Computed values

K2CN2 (#12) / HSE06 hybrid DFT / shortest distance between two atoms: 1.232 Å